Simulation summary

With DFT-r2SCAN, we obtain for intermetallic ZrTi2Ni (space group #63) a r2SCAN resistivity of a square wire of width 8 nm at room temperature of 53.6 micro-ohm cm.